DFT results

| Formula | Space group | System | Functional | Remark | Formation energy with Fermi level in mid gap [eV] |
|---|---|---|---|---|---|
| β-tellurium trioxide | - | O vacancy defect (Vac_O), in equilibrium with the phases into which the crystal would decompose | r²SCAN with HSE06 band edges | - | 1.02 |
| BaLu2O4 | Pnma | F on O's site, site 4c at 0.39 0.25 0.52, in the growth that favours it most | r²SCAN with HSE06 band edges | further charges may be stable | -0.85 |
| CsErZnSe3 | Cmcm | Cs on Er's site, in the growth that favours it most | r²SCAN+rVV10 with HSE06 band edges | further charges may be stable | 1.81 |
| Nb2PS10 | P21212 | Nb vacancy defect (Vac_Nb), site 4c at 0.21 0.75 0.43, in the growth that favours it most | r²SCAN+rVV10 with HSE06 band edges | further charges may be stable | 1.32 |
| WMoSe2S2 | P-6m2 | S vacancy, in the growth that favours it most | r²SCAN+rVV10 with HSE06 band edges | further charges may be stable | 2.27 |
| Sn2Mg2As3P | C2 | Mg vacancy defect (Vac_Mg), in the growth that favours it most | r²SCAN+rVV10 with HSE06 band edges | - | 2.28 |
| low clinoenstatite magnesium metasilicate | - | Si self-interstitial (Si_i), in the growth that favours it most | r²SCAN with HSE06 band edges | further charges may be stable | 4.55 |
| CaAl2Si2-type Cd2BaAs2 | P-3m1 | H interstitial (H_i), in the growth that favours it most | r²SCAN+rVV10 with HSE06 band edges | - | 1.58 |
| ZnGa4As4S | R3m | As on S's site, in the growth that favours it most | r²SCAN with HSE06 band edges | - | -0.44 |
| Al5Bi3O12 | Ia-3d | O self-interstitial (O_i), in the growth that favours it most | r²SCAN with HSE06 band edges | - | 1.46 |
| GeSe2O6 | Pa-3 | Cl-on-O substitution (Cl_O), in the growth that favours it most | r²SCAN with HSE06 band edges | - | 2.44 |
| cristobalite-like boron phosphate | - | N-on-O substitution (N_O), in the growth that favours it most | r²SCAN with HSE06 band edges | - | 1.75 |
| Cu2BiLaO2S2 | P4mm | Cu vacancy defect (Vac_Cu), in the growth that favours it most | r²SCAN with HSE06 band edges | - | 0.30 |
| zinc-blende indium arsenide | F-43m | Ge-on-As substitution (Ge_As), in the growth that favours it most | r²SCAN+rVV10 with HSE06 band edges | - | 0.81 |
| Be2Si2As3P | C2 | Be vacancy defect (Vac_Be), in the growth that favours it most | r²SCAN with HSE06 band edges | further charges may be stable | 1.95 |
| In8As7P | F-43m | Fe-on-In substitution (Fe_In), site 16e at 0.62 0.62 0.62, in the growth that favours it most | r²SCAN+rVV10 with HSE06 band edges | - | 1.75 |
| tetragonal barium yttrium tantalate | - | O vacancy defect (Vac_O), site 4e at 0 0 0.26, in the growth that favours it most | r²SCAN with HSE06 band edges | further charges may be stable | -1.38 |
| beta-calcium nitride | - | Na-on-Ca substitution (Na_Ca), in the growth that favours it most | r²SCAN with HSE06 band edges | - | 1.62 |
| CdHg2MgTe4 | I-42m | N-on-Te substitution (N_Te), in the growth that favours it most | r²SCAN+rVV10 with HSE06 band edges | further charges may be stable | 3.44 |
| MgZn3S4 | P-43m | F on S's site, in the growth that favours it most | r²SCAN with HSE06 band edges | - | 1.48 |
| YRbS2 | R-3m | Zr-on-Y substitution (Zr_Y), in the growth that favours it most | r²SCAN+rVV10 with HSE06 band edges | further charges may be stable | -0.51 |
| C8H6Cl2O4 | Pnma | H vacancy defect (Vac_H), site 8d at 0.05 0.53 0.73, in equilibrium with the phases into which the crystal would decompose | r²SCAN+rVV10 with HSE06 band edges | further charges may be stable | -0.05 |
| GaInAg2O4 | P-3m1 | Sn-on-In substitution (Sn_In), in equilibrium with the phases into which the crystal would decompose | r²SCAN with HSE06 band edges | - | -0.09 |
| SrGeTeO6 | P312 | F on O's site, in the growth that favours it most | r²SCAN with HSE06 band edges | - | 0.60 |